Computed values

r²SCAN run on RbLiGeF6 (space group P312), under biaxial strain of +2% in the (11-20) plane finished: strong optical absorption onset E_onset at 10 μm⁻¹ = 7.975 eV, optical reflectivity at a wavelength of 589 nm = 2.504 %, refractive index at 589 nm = 1.376, extinction coefficient at 589 nm = 0.000, refractive index at 193 nm = 1.468, extinction coefficient at 193 nm = 0.000
RS-DDH run on ZnGa2S2TeSe (space group P1), ε_[001] = -0.8%, uniaxial finished: strong optical absorption onset E_onset at 10 μm⁻¹ = 3.190 eV, optical reflectivity at a wavelength of 589 nm = 22.25 %, refractive index at 589 nm = 2.786, extinction coefficient at 589 nm = 0.000, refractive index at 193 nm = 2.456, extinction coefficient at 193 nm = 2.096